{"formula": "melt-quenched amorphous Al₂O₃", "case": "point defect Re_Al, site-to-site average", "xc": "DFT (r2SCAN)", "remark": "the same calculation in HSE06 failed its lab check; a learned potential made the glass", "transition level above valence band (+3/+2) [eV]": 0.11, "transition level above valence band (+2/+1) [eV]": 1.15, "transition level above valence band (+1/0) [eV]": 2.74, "transition level above valence band (0/-1) [eV]": 3.53}
{"formula": "dimagnesium silicate (Mg₂SiO₄)", "sg": "No. 227", "case": "point defect Al_Si", "xc": "r²SCAN with HSE06 band edges", "remark": "further charges may be stable", "transition level above valence band (0/-1) [eV]": 2.00, "transition level below conduction band (0/-1) [eV]": 4.98}
{"formula": "SrAu₂S₂", "sg": "No. 141", "case": "point defect Au_Sr", "xc": "hybrid DFT (HSE06)", "transition level above valence band (+1/-1) [eV]": 0.65, "transition level below conduction band (+1/-1) [eV]": 1.77}
{"formula": "LiTlS", "sg": "No. 129", "case": "point defect Hᵢ", "xc": "hybrid DFT (HSE06)", "transition level above valence band (+1/0) [eV]": 1.51, "transition level below conduction band (+1/0) [eV]": 0.00}